Computed values

r²SCAN run on Cu2GaTe3 [#9], (110) surface (remark: on the Te side of (110), nearest to Te) finished: dissociative adsorption barrier of gas-phase H2 (r2SCAN) = 0.69 eV, energy of the H2 dissociation transition state with the r2SCAN functional = 0.69 eV
r²SCAN run on Zr4CN [#109], (310) surface (remark: on (310), with the saddle 0.27 eV below the gas) finished: dissociative adsorption barrier of gas-phase H2 (r2SCAN) = 0 eV
r²SCAN run on K2NiF4-type Sr2TiO4, (001) surface (remark: on (001), next to O and Sr) finished: dissociative adsorption barrier of gas-phase H2 (r2SCAN) = 0.181 eV, r2SCAN E_act for H2_ads dissociation = 0.27 eV, energy of the H2 dissociation transition state with the r2SCAN functional = 0.18 eV, dissociative chemisorption energy of H2 with fragments on neighbouring sites at the r²SCAN level = 0.13 eV